Simulation summary

According to HSE06, rhombohedral Na4 Se8 U1 Y3 [R-3m, No. 166] has a theoretical band gap of 1.10 eV.